First-principles data

## amorphous Hf-La-Si-Ba-O-N (cation ratio Hf:La:Si:Ba = 58:28:8:6, N/(N+O) = 0.14)
r²SCAN+rVV10 results
remark: a learned potential made the glass
dielectric constant (electronic part): 4.41
relative permittivity εr (static): 20.5

## amorphous Si68Ca20B12 oxynitride with 8% N
r²SCAN+rVV10 results
remark: a learned potential made the glass
dielectric constant (electronic part): 2.47
relative permittivity εr (static): 5.74

## amorphous Ga0.29In0.29Sn0.29Zn0.13Ox
r²SCAN+rVV10 results
remark: a learned potential made the glass
dielectric constant (electronic part): 4.21
relative permittivity εr (static): 15.3

## amorphous Si-Mg-O-N (cation ratio Si:Mg = 87:13, N/(N+O) = 0.8)
r²SCAN+rVV10 results
remark: a learned potential made the glass
dielectric constant (electronic part): 3.68
relative permittivity εr (static): 8.22

## amorphous Sn0.58Ga0.22Al0.2Ox
r²SCAN+rVV10 results
remark: a learned potential made the glass
dielectric constant (electronic part): 3.92
relative permittivity εr (static): 14.0

## amorphous indium tin gallium oxide (In0.58Sn0.33Ga0.09O1.665)
r²SCAN+rVV10 results
remark: a learned potential made the glass
dielectric constant (electronic part): 4.35
relative permittivity εr (static): 16.0

## amorphous Sn0.66Ga0.34Ox
r²SCAN+rVV10 results
remark: a learned potential made the glass
dielectric constant (electronic part): 4.09
relative permittivity εr (static): 13.5

## amorphous silicon-nitrogen (48 at.% Si and 52 at.% N, 2.686 g/cc)
r²SCAN+rVV10 results
remark: a learned potential made the glass
dielectric constant (electronic part): 5.10
relative permittivity εr (static): 9.37

## amorphous titanium silicon oxide (Si/(Ti+Si) = 0.39)
r²SCAN+rVV10 results
remark: a learned potential made the glass
dielectric constant (electronic part): 3.75
relative permittivity εr (static): 12.2

## amorphous Sb22Ge20Se31Te27
r²SCAN+rVV10 results
remark: a learned potential made the glass
dielectric constant (electronic part): 14.5
relative permittivity εr (static): 29.2

## amorphous Ti0.74Ta0.19Ba0.07Ox
r²SCAN+rVV10 results
remark: a learned potential made the glass
dielectric constant (electronic part): 5.09
relative permittivity εr (static): 28.4

## amorphous Si0.72P0.28Ox
r²SCAN+rVV10 results
remark: a learned potential made the glass
dielectric constant (electronic part): 2.23
relative permittivity εr (static): 4.26